DFT results

Within LDA, TaW in P4/mmm, No. 123 (m/n superlattice, m = 3, n = 3) is found to have an atomic volume of 16.2 Å³/atom. YGaN2 in P3m1, No. 156 was studied in LDA, where its electron band mass equals 0.16 m_e. Within r²SCAN, Rh4Cd3Sn in Im-3m is found to have an atomic volume of 16.2 Å³/atom. ordered Hf0.75Ti0.25N in P-6m2, No. 187 was studied in PBE+SOC (remark: doubtful: it includes the strain energy of another functional's geometry), where its ΔEf equals -1.66 eV per atom.